First-principles data

We ran r2SCAN+rVV10 on Ce3 Cs3 Na1 Te8 (R-3m) and found that its E_above_hull is 128 meV per atom, its E_coh is 3.78 eV per atom, its mass density is 4.89 g/cm³ and its formation energy E_f calculated with spin–orbit coupling (SOC) is -1.350 eV per atom.
We ran r2SCAN+rVV10 on Na6CdBr2Cl6 (Fm-3m) and found that its E_above_hull is 24 meV per atom, its E_coh is 3.17 eV per atom and its mass density is 2.84 g/cm³.
When Cu1 S4 Sn1 Tl2 (I-4) is calculated with r2SCAN+rVV10, the E_above_hull is 55 meV per atom, the E_coh is 3.49 eV per atom, the mass density is 6.07 g/cm³ and the formation energy E_f calculated with spin–orbit coupling (SOC) is -0.370 eV per atom.
We ran DFT (r2SCAN) on Cd1 F6 Na1 Tl1 (P42nm) and found that its E_above_hull is 25 meV per atom, its E_coh is 3.45 eV per atom, its mass density is 5.51 g/cm³ and its formation energy E_f calculated with spin–orbit coupling (SOC) is -2.376 eV per atom.
We ran r2SCAN+rVV10 on C14H10ClN3O4 (P-1) and found that its E_above_hull is 328 meV per atom, its E_coh is 5.14 eV per atom and its mass density is 1.68 g/cm³.
We ran r2SCAN+U on Bi2NiRuO6 (P21/c) and found that its E_above_hull is 37 meV per atom, its mass density is 9.10 g/cm³ and its formation energy E_f calculated with spin–orbit coupling (SOC) is -1.190 eV per atom.
We ran DFT (r2SCAN) on B2 Mg3 O8 Pt1 (C2/m) and found that its E_above_hull is 0.0 meV per atom, its E_coh is 5.72 eV per atom, its mass density is 5.07 g/cm³ and its formation energy E_f calculated with spin–orbit coupling (SOC) is -2.447 eV per atom.
When Ca2HgO2Br2 (C2/m) is calculated with DFT (r2SCAN), the E_above_hull is 0.0 meV per atom, the E_coh is 3.98 eV per atom, the mass density is 5.29 g/cm³ and the formation energy E_f calculated with spin–orbit coupling (SOC) is -2.124 eV per atom.
When K3 La3 S8 Sn1 (R-3m) is calculated with r2SCAN+rVV10, the E_above_hull is 65 meV per atom, the E_coh is 4.72 eV per atom, the mass density is 3.41 g/cm³ and the formation energy E_f calculated with spin–orbit coupling (SOC) is -1.818 eV per atom.
When CeAgF5 (C2/c) is calculated with DFT (r2SCAN), the E_above_hull is 99 meV per atom, the E_coh is 4.72 eV per atom and the mass density is 4.28 g/cm³.
We ran DFT (r2SCAN) on Ac1 Al1 O8 P2 (C2/m) and found that its E_above_hull is 13 meV per atom, its E_coh is 6.13 eV per atom, its mass density is 4.94 g/cm³ and its formation energy E_f calculated with spin–orbit coupling (SOC) is -3.082 eV per atom.
When K4 O5 W1 (P-1) is calculated with DFT (r2SCAN), the E_above_hull is 0.0 meV per atom, the E_coh is 4.68 eV per atom, the mass density is 3.92 g/cm³ and the formation energy E_f calculated with spin–orbit coupling (SOC) is -2.122 eV per atom.
We ran r2SCAN+U on La1 O6 U2 (P21) and found that its E_above_hull is 10 meV per atom and its mass density is 9.38 g/cm³.
When Pb2CeF8 (C2/m) is calculated with r2SCAN+rVV10, the E_above_hull is 0.0 meV per atom, the E_coh is 4.87 eV per atom, the mass density is 7.53 g/cm³ and the formation energy E_f calculated with spin–orbit coupling (SOC) is -3.197 eV per atom.
We ran DFT (r2SCAN) on As2 O8 Pu1 Rb1 (P-1) and found that its E_above_hull is 42 meV per atom, its E_coh is 4.62 eV per atom, its mass density is 4.63 g/cm³ and its formation energy E_f calculated with spin–orbit coupling (SOC) is -1.948 eV per atom.
When YAgW2O8 (C2/m) is calculated with DFT (r2SCAN), the E_above_hull is 0.0 meV per atom, the E_coh is 6.28 eV per atom, the mass density is 7.55 g/cm³ and the formation energy E_f calculated with spin–orbit coupling (SOC) is -2.462 eV per atom.